Compound & Space group & Functional & Remark & Result \\
\hline
Mg2HfN3 & C2/m & DFT-r2SCAN & - & cell volume 264.2 Å³; number of atoms in the cell 24 \\
HfTiCN & R3m, rhombohedral & r2SCAN+rVV10 & - & cell volume (hexagonal axes, Z = 3) 130.9 Å³ \\
Ti4TaNb2Al9 & Pmmm & DFT (LDA) & - & cell volume (Z = 1) 249.2 Å³ \\
LaGaAl & Amm2, orthorhombic & DFT-PBEsol & - & cell volume 142.6 Å³; number of atoms in the cell 6; volume per atom 23.77 Å³ \\
Cd4Sb2S & I4/mmm & DFT-r2SCAN & - & cell volume 389.1 Å³; number of formula units Z 2; volume per atom 27.79 Å³ \\
CuPt-type InGaP₂ & - & DFT-PBEsol & - & cell volume (hexagonal axes, 12 atoms) 272.4 Å³ \\
plumbous oxide & P6₃/mmc, hexagonal & DFT-PBEsol & doubtful & cell volume 68.29 Å³; number of atoms in the cell 4; volume per atom 17.07 Å³ \\
MoBr4 & C2/m & r2SCAN+rVV10 & - & cell volume 543.4 Å³; number of atoms in the cell 20; volume per atom 27.17 Å³ \\